First-principles data

At the MACE-MPA-0 (machine-learned potential) level, CsTiO6Br in P312, #149 shows a cell volume of 157.7 Å³ and a number of atoms in the cell of 9.